First-principles data

## TiNb7 in P4/mmm
r²SCAN results
unit cell volume: 143.2 Å³
number of formula units Z: 1

## Ti3NbCu2Al6 in R3m, #160
r2SCAN+D3(BJ)-ATM results
conventional cell volume (hexagonal axes, 36 atoms): 535.6 Å³

## CaAu2Br8 in I422, #97
r2SCAN+rVV10 results
cell volume: 651.2 Å³
number of atoms in the cell: 22

## Mg2LuAg in F-43m, #216
MS2 results
unit cell volume: 335.2 Å³
number of formula units Z: 4

## B4As3N in P-43m, #215
GGA-PBE results
volume of the unit cell: 93.74 Å³
number of atoms in the cell: 8
volume per atom: 11.72 Å³

## LuPaRh2 in P21/c, #14
r²SCAN results
cell volume V (16 atoms): 324.8 Å³

## Ge2PbSiN4O2 in P1, #1
GGA-PBEsol results
conventional cell volume: 146.7 Å³
number of formula units Z: 1

## NbMo2CN2 in Amm2, #38
GGA-PBEsol results
unit-cell volume: 122.6 Å³
number of formula units Z: 2

## CoRu8 in I4/mmm, #139
GGA-PBEsol results
conventional cell volume (18 atoms): 234.5 Å³

## Cu2O(SeO4) in P41212, #92
r2SCAN+U+rVV10 results
conventional cell volume (Z = 4): 369.0 Å³

## Hf3Zr3PtPd in R3, #146
optPBE-vdW results
cell volume V (hexagonal axes, Z = 3): 486.2 Å³

## B4As3P in P-43m, #215
r²SCAN results
unit-cell volume: 105.3 Å³
number of atoms in the cell: 8

## LiMgHf2B5 in P-3m1
r²SCAN results
unit cell volume (Z = 2): 211.9 Å³

## CsKCd2Cl6 in Fm-3m
GGA-PBEsol results
cell volume (40 atoms): 1114 Å³
volume per atom: 27.86 Å³

## WPtRh in I4mm
MACE-MPA-0 (machine-learned potential) results
unit cell volume: 92.25 Å³
number of formula units Z: 2

## PbGe2Br6 in C2/m, #12
DFT-LDA results
conventional cell volume (Z = 2): 527.3 Å³
volume per atom: 29.29 Å³